First-principles data

crystal  method  remark  electron barrier [eV]  hole barrier [eV]
Na deposited on InGaP2(110)  r2SCAN with HSE06 band edges  this method failed a lab check: a barrier's change between two contacts on one III–V crystal; this method failed a lab check: a barrier's change between two nitrides or other such compounds on Si or Ge  0.55  1.18
orthorhombic TaB(010)/tetragonal MnO2(100), fit 2  r2SCAN+rVV10 with HSE06 band edges  this method failed a lab check: a barrier's change between two metals on one substrate  0.138  1.64
tetragonal V5Si3(101)/tetragonal Sr3SiO5(110)  r2SCAN+rVV10 with HSE06 band edges  this method failed a lab check: a barrier's change between two metals on one substrate  2.09  3.52
orthorhombic TiSi(001)/tetragonal CdGeAs2(110)  r2SCAN+rVV10 with HSE06 band edges  this method failed a lab check: a barrier's change between two metals on one substrate  -0.11  0.56
cubic Nb(110)/orthorhombic Si2N2O(110), fit 2  r2SCAN+rVV10 with HSE06 band edges  this method failed a lab check: a barrier's change between two metals on one substrate  3.42  3.23
ScGa2 on Ge(110)  r2SCAN with HSE06 band edges  this method failed its lab check  0.46  0.19
cubic Au(100)/cubic SrTe(100), fit 2  r2SCAN+rVV10 with HSE06 band edges  this method failed a lab check: a barrier's change between two metals on one substrate  0.785  1.41
Zr deposited on InGaAs2(110)  r2SCAN with HSE06 band edges  this method failed a lab check: a barrier's change between two contacts on one III–V crystal; this method failed a lab check: a barrier's change between two nitrides or other such compounds on Si or Ge  -0.10  0.61